First-principles data

PrPdSn (space group Pnma, No. 62) by r2SCAN => states at the Fermi level 0.65 per eV per atom
TiTaMn2 (space group Fm-3m, No. 225) by r2SCAN => magnetisation 0.13 T, spin polarisation at Fermi level -53 %
Lu2BiO2 (space group I4/mmm) by r2SCAN => plasma frequency 5.03 eV, rms Fermi velocity 13.1 ×10⁵ m/s, resistivity times mean free path 25.5 ×10⁻¹⁶ Ω m², lowest plasma frequency 0.31 eV, highest plasma frequency 6.16 eV, resistivity times mean free path along best axis 17.0 ×10⁻¹⁶ Ω m²
ordered Ga0.5Al1.5O3 (space group R-3, No. 148), (0001) facet, top layer Al, then 3 O, Al and Al, from the bulk band edges by HSE06 => surface ionization energy 7.86 eV
InSH (space group Pm) by PET-OMAD-S+D3(BJ) (machine-learned potential) (remark: doubtful: it relaxed to a cell whose proportions differ from the given one's by over 8%) => formation energy -0.37 eV/atom
Sn2CdO3 (space group Pmn21, No. 31) by LDA => hole mass (harmonic mean over directions) 0.390 m_e
TiTa2C2 (space group C2/c, No. 15) by r2SCAN => resistivity times mean free path along worst axis 20.5 ×10⁻¹⁶ Ω m²
Ti2VMoC4 (space group P63/mmc, No. 194) by anisotropic Eliashberg theory in r2SCAN => superconducting temperature by anisotropic Eliashberg theory in r2SCAN 0.8 K
SrCoGe3 (space group I4mm, No. 107) by r2SCAN => nearest neighbours (Co–Ge) 2.29 Å, nearest neighbours (Sr–Ge) 3.17 Å
CaFe2Al3 (space group Cmcm, No. 63) by r2SCAN => field gradient Vzz (Ca) -2.91 ×10²¹ V/m², field gradient's asymmetry (Ca) 0.17, quadrupole coupling size (Ca) 2.87 MHz, highest NQR line (Ca) 0.613 MHz, field gradient Vzz (Fe) -6.60 ×10²¹ V/m², field gradient's asymmetry (Fe) 0.55
NaCa2Si3O8(OH) (space group P-1), P on Si's site, site 2i at 0.36 0.76 0.55, in the growth that favours it most by r2SCAN with HSE06 band edges => formation energy with Fermi level at valence band top (charge +1) -2.31 eV, formation energy with Fermi level at valence band top (charge -1) 8.51 eV
C8H12FeN2O4S (space group Pmc21, No. 26) by r2SCAN+rVV10 => mean electron effective mass 27.00 m_e
Ti0.38Zr0.34Ta0.28O2.14 glass by r2SCAN+rVV10 (remark: a learned potential made the glass) => Cahill-Pohl minimum thermal conductivity at 300 K 0.97 W/(m K), Cahill-Pohl minimum thermal conductivity at high temperature 1.1 W/(m K), longitudinal speed of sound 5.17 km/s, transverse speed of sound 2.69 km/s
Gd4BC2Br3 (space group P21/m, No. 11) by r2SCAN => magnetisation 1.56 T, spin polarisation at Fermi level 50 %
hexagonal Al5C3N (0001)/cubic PbTiO3 (100) interface by r2SCAN+rVV10 with HSE06 band edges => valence offset (film less substrate) 1.68 eV, conduction offset (film less substrate) 1.27 eV
Fe6PdCuAl8 (space group P4/mmm, No. 123) by r2SCAN (remark: the magnetic order is undecided) => net magnetic moment 0.30 μB/atom